Computed values

Formula, Space group, System, Functional, Remark, Result
monoclinic In2ThBr6, C2/c, conduction electrons, r2SCAN + spin-orbit coupling, -, maximum PF/τ at 300 K 4.5 ×10¹⁰ W/(m K² s); maximum PF/τ at 600 K 4.5 ×10¹⁰ W/(m K² s); maximum PF/τ at 900 K 4.3 ×10¹⁰ W/(m K² s)
SrLaAgAl, F-43m, -, MACE-MPA-0 (machine-learned potential), -, Voigt–Reuss–Hill shear modulus 20.26 GPa; isotropic Young's modulus in the Voigt–Reuss–Hill (VRH) scheme 50.89 GPa; elastic stiffness c11 52.60 GPa; elastic stiffness c12 25.85 GPa; elastic stiffness c44 26.76 GPa; Hill-averaged Poisson ratio 0.256
trigonal SrTaTeO6, P-31c, -, r²SCAN, -, occupation n_5d per Ta atom 2.3; barycentre of the filled part of the Ta 5d band referenced to the Fermi energy -5.95 eV; occupation n_5s per Te atom 1.2; barycentre of the filled part of the Te 5s band referenced to the Fermi energy -9.64 eV; occupation n_5p per Te atom 1.4; barycentre of the filled part of the Te 5p band referenced to the Fermi energy -7.66 eV
Sr2Cu(HSeO3)2(SeO3)2, P-1, -, r²SCAN, -, linear pressure coefficient of E_g 23.2 meV/GPa; computed bandgap volume deformation potential α_V -0.87 eV; computed dE_g^dir/d ln V -0.77 eV; logarithmic volume derivative of the magnetic moment 0.06; bulk modulus 37.5 GPa
monoclinic CaPd2F6, C2/c, -, r²SCAN, -, mean Bader charge on calcium atoms 1.72 e; mean Bader charge on palladium atoms 1.15 e; mean Bader charge on fluorine atoms -0.67 e
orthorhombic Nb3WIr4, Pmmm, -, r²SCAN, -, reflectance at 450 nm 59 %; reflectance at 550 nm 56 %; reflectance at 633 nm 52 %; reflectance at 650 nm 51 %
monoclinic CuCd(SeO3)2, P21/c, -, r²SCAN, -, cohesive energy per atom 3.67 eV per atom
orthorhombic CaB2Se4, Cccm, -, GGA-PBEsol, -, incompressibility 44 GPa
SrTiSiO5, C2/c, holes, HSE06 + spin-orbit coupling, -, thermoelectric power (TEP) at 300 K with doping of 1e+18 per cubic centimetre 701 μV/K; thermoelectric power (TEP) at 300 K with doping of 1e+19 per cubic centimetre 503 μV/K; thermoelectric power (TEP) at 300 K with doping of 1e+20 per cubic centimetre 310 μV/K; thermoelectric power (TEP) at 300 K with doping of 1e+21 per cubic centimetre 143 μV/K
hexagonal LiMgB4, P6/mmm, spin-orbit: if heavy, linear response in r2SCAN, -, EPC constant λ 0.73
YNi2Zn5, Immm, -, r²SCAN, -, "ħω_p (intraband, unscreened) 5.42 eV; smallest eigenvalue of the unscreened plasma frequency tensor 4.84 eV; lowest plasmon energy ħω_pl 13.25 eV; localised surface plasmon Q factor (−ε_1/ε_2) for 633 nm light 0.82; solar absorptance α_s (opaque) 29 %; T_vis of a 10 nm film 31 %"
GdAtBr2, C2/m, -, r2SCAN+rVV10, -, energy above the convex hull 23 meV/atom; mass per unit volume 5.57 g/cm^3; SOC-corrected formation energy -1.775 eV per atom
hexagonal K4Na2BiAs, P-6m2, -, r2SCAN+rVV10, -, Na–As nearest-neighbor distance 3.17 Å; Na–Bi nearest-neighbor distance 3.17 Å; K–K nearest-neighbor distance 3.37 Å; K–As nearest-neighbor distance 3.50 Å
trigonal HfMo2O8, P-31c, "O monovacancy (V_O), 12i site at (0.16, 0.5, 0.13)", DD-RSH-CAM, further charges may be stable, (2+/+) charge transition level above the VBM 4.51 eV; (2+/+) charge transition level below the CBM 1.73 eV; (+/0) charge transition level above the VBM 5.71 eV; (+/0) charge transition level below the CBM 0.53 eV
I4/mmm In(001)/Fm-3m PbS(100) interface, -, -, r2SCAN+rVV10, -, minimum distance across the interface d_min 2.74 Å
orthorhombic Li4GeO4, Cmcm, "O monovacancy (V_O), 8f site at (0, 0.2, 0.51), most favorable growth conditions for the defect", r2SCAN with HSE06 band edges, further charges may be stable, E_form at the VBM (q = +2) -3.52 eV; E_form at the VBM (q = +1) -1.47 eV; E_form at the VBM (q = 0) 1.05 eV